Computed values

Fd-3m TiW(110) [bcc (110)] on P3121 BiPO4(10-10) by r2SCAN+rVV10 -> shortest distance across 1.88 Å
FeThH$_{6}$ (space group R$\bar{3}$m), point defect Lu$_{\mathrm{Th}}$, sublattice concentration 1/4 by RS-DDH -> theoretical widest gap near the Fermi level 1.196 eV, theoretical gap between filled and empty levels 0.000 eV, net spin moment of the cell 1 μB, largest spin moment on one atom 0.463 μB
TiLiSi$_{2}$O$_{6}$ (space group C2/c) by r2SCAN+D3(BJ) -> energy of formation -3.00 eV per atom
WRbCs$_{2}$F$_{6}$ (space group Fm$\bar{3}$m) by r2SCAN+U -> site moments (W) 1.50 μB, site moments (F) 0.04 μB
C15H11ClO (space group P-1) by r2SCAN+rVV10 -> distance to the next valence band 0.10 eV
V$_{4}$W (space group I4/m), (001) in-plane biaxial strain of +2% by MVS -> density of states within about 0.2 eV of the Fermi level 1.320 states/eV per atom
RbLiHfS3 (space group Cmcm), F on S's site, site 4c at 0 0.95 0.25 by HSE06 (remark: further charges may be stable) -> transition level above valence band (+1/0) 2.50 eV, transition level below conduction band (+1/0) 0.02 eV
In$_{4}$NPAs$_{2}$ (space group R3m), uniaxially strained by +2% along [1$\bar{1}$00] by PBEsol -> volume 24.3 Å³ per atom
MnYF$_{5}$ (space group C2/c) by r2SCAN+U -> mean spins with what they induce (Mn) 5 μB
Pm-3m NiAl(110) on I4/mcm W5Si3(110) by r2SCAN+rVV10 -> work of separation 3.77 J/m², shortest distance across 2.33 Å, contact potential 0.18 eV
CrIn$_{3}$Mg$_{2}$S$_{8}$ (space group R$\bar{3}$m) by r2SCAN -> electron mass (in the ab plane) 1.1 m_e, electron mass (along c) 5.1 m_e
stannite-type Cu$_{2}$CdSnTe$_{4}$(101) grown on cubic zinc sulfide (110) by r2SCAN+rVV10 -> work of separation 0.427 J/m², shortest distance across 2.53 Å, interface dipole -0.579 eV